Calculated properties

Task: estimate the rVV10 result for AlB2-type CrB2 in P6/mmm.
Answer: longitudinal sound speed c_l 9.82 km s⁻¹, transverse sound velocity v_t 5.96 km s⁻¹ and θ_D 986 K
When it is measured, the Debye temperature is 545 K (calorimetric, low-temperature specific heat).

Task: estimate the HSE result for K5AuCl4 in C2/m.
Answer: calculated minimum direct energy gap 3.97 eV and calculated fundamental gap including spin–orbit effects 3.87 eV